| crystal | symmetry | theory | remark | result |
|---|---|---|---|---|
| RbGaO2 | Pbca | r2SCAN meta-GGA | - | unit cell volume 1037 Å³; number of formula units Z 16; volume per atom 16.20 Å³ |
| TaNbRu2 | P4/mmm | revPBE | - | unit cell volume 65.20 Å³; number of formula units Z 1 |
| TiCl3 | R-3c | DFT (PBE) | - | unit cell volume (hexagonal axes, Z = 6) 559.7 Å³ |
| LuPdGe | P63mc | PW91 | - | unit cell volume (Z = 2) 115.8 Å³ |
| Y5GaAl2 | I4/mcm | r2SCAN meta-GGA | - | unit cell volume (Z = 4) 856.0 Å³ |
| Mg2CdTeSe2 | Cmc21 | r2SCAN meta-GGA | - | unit cell volume 699.1 Å³; number of formula units Z 4 |
| HfRhPtIn | I-4m2 | r2SCAN meta-GGA | - | unit cell volume (8 atoms) 136.2 Å³ |
| B20 PtAl | P213 | CHGNet 0.3.0 (machine-learned potential) | - | unit cell volume 119.3 Å³; number of formula units Z 4 |
| Y2MnRu3Si4 | C222 | DFT (PBEsol) | doubtful: it relaxed to a cell whose proportions differ from the given one's by over 8% | unit cell volume 321.0 Å³; number of formula units Z 2; volume per atom 16.05 Å³ |
| CaSe2 | C2/c | r2SCAN+rVV10 | - | unit cell volume 305.4 Å³; number of formula units Z 4 |
| tetragonal TlInTe2 | - | HSEsol | - | unit cell volume 510.6 Å³; number of atoms in the cell 16; volume per atom 31.91 Å³ |
| Rb2In2(Te4O10)(TeO3)2 | P-1 | optB86b-vdW | - | unit cell volume 449.8 Å³; number of atoms in the cell 26 |
| InAlPSb | P3m1 | r2SCAN meta-GGA | - | unit cell volume 109.0 Å³; number of formula units Z 1 |
| HgZn2STe2 | I-4m2 | HSE06 hybrid DFT | - | unit cell volume (Z = 2) 331.6 Å³; volume per atom 27.63 Å³ |
| TiAl3 | Pmmm | PET-OMat-S (machine-learned potential) | - | unit cell volume (4 atoms) 65.12 Å³ |
| Cr2Re2Mn | I4/mmm | DFT (PBE) | - | unit cell volume 130.8 Å³; number of atoms in the cell 10 |